Simulation summary

C₁₁H₁₁BrO₂S (Cc, monoclinic)
functional: HSE06
calculated direct band gap: 4.46 eV
calculated SOC-corrected band gap: 4.46 eV

SrIn₂Te₂Se₂ (Cccm, orthorhombic)
functional: r²SCAN+rVV10
calculated direct band gap: 2.09 eV
calculated SOC-corrected band gap: 1.66 eV

C2H5N3NaO4PS (P-1)
functional: HSE06
calculated direct band gap: 4.96 eV
calculated SOC-corrected band gap: 4.93 eV

KNbOBr₂Cl₂ (C2, monoclinic)
functional: HSE06
calculated direct band gap: 3.08 eV
calculated SOC-corrected band gap: 2.92 eV

CoMnBr₄ (C2/m, monoclinic)
functional: HSE06
calculated direct band gap: 3.25 eV

Ba₂SrBeO₄ (C2/c, monoclinic)
functional: HSE06
calculated direct band gap: 4.40 eV

La₂Zr₂O₇ (Fd-3m, cubic)
functional: HSE06
calculated direct band gap: 5.60 eV
calculated SOC-corrected band gap: 5.57 eV

tetragonal BaO2 (I4/mmm)
functional: r²SCANh
calculated direct band gap: 3.50 eV
calculated SOC-corrected band gap: 3.49 eV
ρ: 5.68 g/cm3
decomposition energy (negative if stable): -233 meV/atom
experiment: density = 5.43 g/cm³ (tetragonal)

Ca2CdBi2 (Pm)
functional: HSE06
calculated direct band gap: 0.14 eV

Ca₃V₅O₁₂ (C2/c, monoclinic)
functional: r²SCAN+U
calculated direct band gap: 0.51 eV

Rb₄Ce₃S₈ (R-3m, rhombohedral)
functional: r²SCAN+rVV10
calculated direct band gap: 1.10 eV

Cs₂LiIrBr₆ (P-3m1, trigonal)
functional: r²SCAN+rVV10
calculated direct band gap: 2.00 eV
calculated SOC-corrected band gap: 1.83 eV

scheelite SrWO₄ (I4₁/a, tetragonal)
functional: PBEsol
calculated direct band gap: 4.44 eV

LiTlNpBr₅ (C2/c, monoclinic)
functional: HSE06
calculated direct band gap: 3.57 eV

HfP₂O₆Cl₂ (P-3m1, trigonal)
functional: HSE06
calculated direct band gap: 6.41 eV
calculated SOC-corrected band gap: 6.22 eV
calculated direct gap E_g,dir with spin-orbit coupling included: 6.34 eV

Co3Mn3Sn2O16 (Cm)
functional: HSE06
calculated direct band gap: 2.74 eV
calculated SOC-corrected band gap: 2.69 eV